Computed values

Q: What does DFT (r2SCAN) give for GaZnCo [P4/nmm]?
A: The computed band gap E_g is 0.00 eV.